Simulation summary

| formula | space group | functional | result |
|---|---|---|---|
| CdO | P42/mnm, #136 | DFT (PBEsol) | volume of the unit cell (8 atoms) 134.5 Å³ |
| IrNi3Si8 | Cmmm, #65 | GFN1-xTB (tight binding) | volume of the unit cell 368.5 Å³; number of atoms in the cell 24; volume per atom 15.35 Å³ |
| InAs | P4/nmm, #129 | HSE06+D3(BJ) | volume of the unit cell (4 atoms) 89.77 Å³ |
| Y4Rh7As6 | Im-3m | r2SCAN meta-GGA | volume of the unit cell (34 atoms) 584.8 Å³ |
| KLiNb2O6 | C2, #5 | SevenNet-l3i5 (machine-learned potential) | volume of the unit cell 292.4 Å³; number of formula units Z 2; volume per atom 14.62 Å³ |
| InMnSn | P4/nmm | DFT (PBEsol) | volume of the unit cell 120.6 Å³; number of atoms in the cell 6; volume per atom 20.10 Å³ |
| C12H12NaO12Y | C2221 | r2SCAN+rVV10 | volume of the unit cell 1520 Å³; number of formula units Z 4; volume per atom 10.00 Å³ |
| SrAg2Sn2 | I4/mmm, #139 | DFT-LDA | volume of the unit cell 238.6 Å³; number of formula units Z 2 |
| WNiRhPt | I-4m2, #119 | r2SCAN meta-GGA | volume of the unit cell (8 atoms) 109.6 Å³ |
| ErNbMo4 | F-43m | DFT (PBEsol) | volume of the unit cell 424.0 Å³; number of atoms in the cell 24 |
| Sr2LaMgIr | P4/mmm, #123 | r2SCAN meta-GGA | volume of the unit cell 174.4 Å³; number of formula units Z 1; volume per atom 34.89 Å³ |
| CsMnFeF6 | P41, #76 | r2SCAN meta-GGA | volume of the unit cell (Z = 4) 578.9 Å³ |
| Ag2LiSb | P63/mmc, #194 | PET-OMat-S (machine-learned potential) | volume of the unit cell (Z = 2) 165.6 Å³ |
| Mg2Zn4Se5Te | P3, #143 | r2SCANh+SOC | volume of the unit cell (12 atoms) 298.0 Å³; volume per atom 24.83 Å³ |
| Li3VO4 | I-42m, #121 | DFT (PBEsol) | volume of the unit cell 168.3 Å³; number of formula units Z 2 |
| ordered Cd0.5Zn0.5S | P3m1, #156 | DFT (PBE) | volume of the unit cell (4 atoms) 92.87 Å³ |
| cubic vacancy-ordered double perovskite Rb2SnI6 | - | revTPSS | volume of the unit cell 1620 Å³; number of atoms in the cell 36; volume per atom 44.99 Å³ |
| Ta5MoSi8 | Amm2, #38 | r2SCAN meta-GGA | volume of the unit cell (Z = 2) 416.8 Å³ |
| NaNF | P21/c, #14 | r2SCAN meta-GGA | volume of the unit cell 175.2 Å³; number of atoms in the cell 12 |
| ordered Be2Hf0.25Zr0.75 | Fmmm, #69 | PET-OMAD-S (machine-learned potential) | volume of the unit cell (48 atoms) 634.6 Å³; volume per atom 13.22 Å³ |
| Cu3Zn | Imm2, #44 | r2SCAN meta-GGA | volume of the unit cell 95.28 Å³; number of atoms in the cell 8 |
| CdC2N2S2 | C2/c, #15 | PET-OMAD-S (machine-learned potential) | volume of the unit cell (Z = 4) 526.2 Å³ |
| CaLa5Si12ON21 | P1 | HSE06 hybrid DFT | volume of the unit cell 497.2 Å³; number of atoms in the cell 40; volume per atom 12.43 Å³ |
| SiS2 | P42/mnm | DFT-LDA | volume of the unit cell 102.1 Å³; number of atoms in the cell 6; volume per atom 17.02 Å³ |
| 3R-NbS2 | R3m | rev-vdW-DF2 | volume of the unit cell (hexagonal axes, 9 atoms) 173.5 Å³; volume per atom 19.28 Å³ |
| Ca4Po3Te | Pm-3m, #221 | HSE06 hybrid DFT | volume of the unit cell 274.8 Å³; number of atoms in the cell 8 |
| Ag2TlInS4 | I-4 | DFT (PBEsol) | volume of the unit cell (16 atoms) 390.0 Å³ |
| CaLaIrCu | Amm2, #38 | r2SCAN meta-GGA | volume of the unit cell (Z = 2) 190.6 Å³ |
| MgBeSiO4 | I-4, #82 | r2SCAN meta-GGA | volume of the unit cell 146.0 Å³; number of atoms in the cell 14 |
| Hf2TaAlC4 | Pmmm, #47 | DFT (PBEsol) | volume of the unit cell (8 atoms) 90.95 Å³ |
| Ag2IBr | Imm2, #44 | PET-OMAD-S (machine-learned potential) | volume of the unit cell 797.1 Å³; number of formula units Z 8 |
| SnO | Cmc21, #36 | rev-vdW-DF2 | volume of the unit cell 287.2 Å³; number of atoms in the cell 16 |